## monoclinic TaCl4 (C2/m, #12)
r2SCAN+rVV10 results
formation energy: -1.63 eV/atom
measured: formation enthalpy -705 kJ/mol, or -1.461 eV/atom (monoclinic, 298 K)